DFT results

compound, symmetry, method, cell volume (Z = 1) [Å³]
NiMnCl4, P2/m, DFT (PBE), 150.9